Calculated properties

* ε-TiH2 (I4/mmm): PET-OMat-S (machine-learned potential) volume of the unit cell 43.12 Å³, number of atoms in the cell 6
* monoclinic CoSi₂TiZr (C2/m, monoclinic): DFT (PBEsol) volume of the unit cell 291.1 Å³, number of formula units Z 4
* orthorhombic Cu₅NiSn₂ (Amm2, orthorhombic): DFT (r2SCAN) volume of the unit cell 220.5 Å³, number of formula units Z 2, volume per atom 13.78 Å³
* InGaTe2 (I4/mcm): DFT (PBEsol) volume of the unit cell 454.3 Å³, number of formula units Z 4
* monoclinic N₃ScSrZr (P2₁/m, monoclinic): DFT (r2SCAN) volume of the unit cell (72 atoms) 965.5 Å³
* orthorhombic GaN₃ScY (Imm2, orthorhombic): r2SCAN+rVV10 volume of the unit cell (Z = 2) 143.0 Å³
* tetragonal Co₂Ge₂La (I4/mmm, tetragonal): DFT (r2SCAN) volume of the unit cell (10 atoms) 173.4 Å³, volume per atom 17.34 Å³
* monoclinic C₈CuHf₁₀S₄ (P2/m, monoclinic): DFT (r2SCAN) volume of the unit cell 325.7 Å³, number of atoms in the cell 23
* cubic Co (Fm3̄m, cubic): DFT (r2SCAN) volume of the unit cell (4 atoms) 43.30 Å³
* trigonal B₂GaP₃ (P3m1, trigonal): DFT (r2SCAN) volume of the unit cell 86.91 Å³, number of atoms in the cell 6
* tetragonal F₅In₄Li (I4/m, tetragonal): DFT (r2SCAN) volume of the unit cell 333.7 Å³, number of atoms in the cell 20
* rhombohedral O₆PbTaTlZr (R3m, rhombohedral): DFT (r2SCAN) volume of the unit cell (hexagonal axes, Z = 3) 420.9 Å³
* cubic Al₄As₃Sb (P4̄3m, cubic): PBE+D3 volume of the unit cell 198.5 Å³, number of formula units Z 1
* trigonal SSb₂Sn₂Te₄ (P3̄m1, trigonal): r2SCAN+rVV10 volume of the unit cell 275.2 Å³, number of atoms in the cell 9
* cubic AsCd₄Na₄P₃ (P4̄3m, cubic): hybrid DFT (HSE06) volume of the unit cell 265.1 Å³, number of formula units Z 1, volume per atom 22.10 Å³
* orthorhombic AgGaMg₂Se₄ (Pmn2₁, orthorhombic): hybrid DFT (HSE06) volume of the unit cell (16 atoms) 413.4 Å³, volume per atom 25.84 Å³
* tetragonal HfInN₂ (P4/nmm, tetragonal): DFT (PBEsol) volume of the unit cell 96.70 Å³, number of atoms in the cell 8
* hexagonal FO₁₂Se₄Y₃ (P6₃, hexagonal): DFT (r2SCAN) volume of the unit cell 630.8 Å³, number of formula units Z 2, volume per atom 15.77 Å³
* hexagonal AlGaIn₂O₆ (P6̄m2, hexagonal): DFT (PBEsol) volume of the unit cell (10 atoms) 112.6 Å³
* rhombohedral F₄LiY (R3̄m, rhombohedral): PET-MAD-S 1.6 (machine-learned potential) volume of the unit cell (hexagonal axes, 18 atoms) 227.2 Å³, volume per atom 12.62 Å³
* Nb2W5 (R-3m): r2SCAN+SOC volume of the unit cell (hexagonal axes, 21 atoms) 344.8 Å³, volume per atom 16.42 Å³
* hexagonal AlGaIn₂S₆ (P6̄m2, hexagonal): DFT (PBE) volume of the unit cell (10 atoms) 214.5 Å³
* monoclinic NbO₆RaSrY (C2/c, monoclinic): DFT (r2SCAN) volume of the unit cell 596.8 Å³, number of atoms in the cell 40
* monoclinic Nb₂TaV₂ (Cm, monoclinic): BEEF-vdW volume of the unit cell (Z = 2) 164.4 Å³
* cubic MnNiSi (F4̄3m, cubic): DFT (r2SCAN) volume of the unit cell (12 atoms) 162.0 Å³
* orthorhombic NbSi₂Ti (Cmmm, orthorhombic): vdW-DF-cx volume of the unit cell 121.4 Å³, number of atoms in the cell 8, volume per atom 15.18 Å³
* TaNiRuZn (F-43m): DFT (r2SCAN) volume of the unit cell (16 atoms) 221.1 Å³
* orthorhombic AlF₄H (Cccm, orthorhombic): DFT (r2SCAN) volume of the unit cell (Z = 4) 245.5 Å³, volume per atom 10.23 Å³
* monoclinic Cd₄S₂SeSn₄Te₅ (P2/m, monoclinic): DFT (PBEsol) volume of the unit cell (16 atoms) 423.0 Å³, volume per atom 26.44 Å³
* hexagonal NSr₃Tl (P6₃/mmc, hexagonal): r2SCAN+rVV10 volume of the unit cell 303.9 Å³, number of formula units Z 2, volume per atom 30.39 Å³
* SnGeSeTe (R3m): rVV10 volume of the unit cell (hexagonal axes) 351.3 Å³, number of formula units Z 3
* monoclinic CrHo₂O₂S₄ (P2₁/m, monoclinic): r2SCAN+rVV10 volume of the unit cell (Z = 8) 1338 Å³